DFT results

tetragonal Zn₂Mg₉Sr in No. 141 was studied in r2SCAN, where its imaginary part of the interband dielectric function at 0.5 eV equals 99, its imaginary part of the interband dielectric function at 0.75 eV equals 99, its imaginary part of the interband dielectric function at 1 eV equals 90, its imaginary part of the interband dielectric function at 1.25 eV equals 62, its imaginary part of the interband dielectric function at 1.5 eV equals 41 and its imaginary part of the interband dielectric function at 2 eV equals 19. tetragonal MgLa₂Ca in No. 123 was studied in r2SCAN, where its imaginary part of the interband dielectric function at 0.5 eV equals 56, its imaginary part of the interband dielectric function at 0.75 eV equals 42, its imaginary part of the interband dielectric function at 1 eV equals 33, its imaginary part of the interband dielectric function at 1.25 eV equals 31, its imaginary part of the interband dielectric function at 1.5 eV equals 28 and its imaginary part of the interband dielectric function at 2 eV equals 14. Within r2SCAN, tetragonal PtPd₂Ti in No. 123 is found to have an imaginary part of the interband dielectric function at 3 eV of 32 and an imaginary part of the interband dielectric function at 5 eV of 6.1. Within r2SCAN, rhombohedral Al₇Ag₂Sr₃ in No. 166 is found to have an imaginary part of the interband dielectric function at 3 eV of 12 and an imaginary part of the interband dielectric function at 5 eV of 4.0.